When triclinic C₂₀H₁₂Cl₂N₂ (P1̄, No. 2) is calculated with r2SCAN+rVV10, the unit cell volume (Z = 2) is 766.8 Å³ and the volume per atom is 10.65 Å³. We ran HSE06 on Sr2CaNi3Si6 (C2/m) and found that its unit cell volume (Z = 2) is 443.6 Å³ and its volume per atom is 18.48 Å³. We ran r2SCAN+SOC on triclinic Cu₂TlAlSe₂S₂ (P1, No. 1) and found that its volume of the conventional unit cell is 174.2 Å³ and its number of formula units Z is 1. When Sr3LaSbTe3 (P4/mmm) is calculated with r2SCAN+rVV10, the cell volume (Z = 1) is 290.9 Å³ and the volume per atom is 36.36 Å³. When monoclinic BaMn₂Si₂O₇ (C2/c, No. 15) is calculated with r2SCAN+U, the volume of the unit cell (96 atoms) is 1330 Å³. When CsSnCl3 (I4/mcm) is calculated with r2SCAN, the conventional cell volume (20 atoms) is 684.4 Å³ and the volume per atom is 34.22 Å³. We ran PBE on tetragonal Nb₂SiC (P4/mmm, No. 123) and found that its volume of the unit cell is 56.77 Å³ and its number of formula units Z is 1. When L12 FePt₃ is calculated with PBE (remark: not the ground state), the volume of the unit cell is 59.68 Å³ and the number of atoms in the cell is 4. When triclinic TeS (P1, No. 1) is calculated with r2SCAN (remark: doubtful: it relaxed to a cell whose proportions differ from the given one's by over 8%), the unit-cell volume (6 atoms) is 185.2 Å³. When orthorhombic intermetallic Ni₅Ag₃ (Fmmm, No. 69) is calculated with MACE-MPA-0 (machine-learned potential), the cell volume V (Z = 4) is 433.3 Å³ and the volume per atom is 13.54 Å³. We ran r2SCAN on PbSe (P63/mmc) and found that its unit cell volume is 119.5 Å³, its number of formula units Z is 2 and its volume per atom is 29.87 Å³. When tetragonal intermetallic Co₂Ni₃ (I4/mmm, No. 139) is calculated with PET-OMat-S (machine-learned potential), the unit cell volume (10 atoms) is 108.0 Å³.